Formula; Space group; Functional; Result
ZnFeHf₂; P4/mmm, No. 123; r2SCAN; "unit cell volume 67.56 Å³; number of atoms in the cell 4"
Pt₃S₂Se₂Te₂; P3m1, No. 156; rev-vdW-DF2; "unit cell volume 188.5 Å³; number of atoms in the cell 9"
Zr₂BaF₁₁; Ibam, No. 72; r2SCAN; cell volume V (Z = 4) 1004 Å³
In₂SbAs; R3m, No. 160; PBE; "unit-cell volume (hexagonal axes) 792.7 Å³; number of formula units Z 6"
Nb₃Hf₂N₄; P3̄m1, No. 164; r²SCAN+SOC; "volume of the conventional unit cell 109.1 Å³; number of formula units Z 1; volume per atom 12.13 Å³"
paramelaconite (Cu₄O₃); -; r²SCAN+D3(BJ)-ATM; volume of the conventional unit cell (Z = 4) 328.5 Å³
Sc₂SnTe₄; F222, No. 22; SevenNet-l3i5 (machine-learned potential); unit cell volume (Z = 4) 889.9 Å³
MoTaLiO₆; P4̄2₁m, No. 113; r2SCAN; "conventional cell volume 201.6 Å³; number of atoms in the cell 18; volume per atom 11.20 Å³"
CoZr₄; Ibam, No. 72; PET-OMat-S (machine-learned potential); conventional cell volume (Z = 4) 413.4 Å³
ZnLi₂GeTe₄; I4̄, No. 82; r²SCAN+SOC; "conventional cell volume 480.5 Å³; number of atoms in the cell 16"
TiCoCuAl; Pmm2; r2SCAN; unit cell volume (Z = 1) 51.85 Å³
C4H8N2O4; C2/m; r²SCAN+D3(BJ); "unit cell volume (Z = 2) 326.9 Å³; volume per atom 9.081 Å³"
rock-salt SnSb; Fm-3m; PET-MAD-S 1.6 (machine-learned potential); "unit-cell volume 229.7 Å³; number of formula units Z 4; volume per atom 28.71 Å³"
GaFe₁₅Ge₄; P4/mmm, No. 123; r2SCAN; "cell volume V 244.6 Å³; number of formula units Z 1"
MoTlF₄; P2₁/c, No. 14; r2SCAN; cell volume (Z = 8) 810.7 Å³
In₄Rh₂IrBa; R3̄m, No. 166; r2SCAN; unit-cell volume (hexagonal axes, Z = 3) 543.1 Å³